Compound & Space group & Method & Maximum distance from N to its first-shell neighbors [angstrom] \\
\hline
C₉H₉NO₂ & P1̄ & HSE06+D3 & 1.024 \\
HfMoZrCN₂ & Cmcm & r2SCAN meta-GGA & 2.345 \\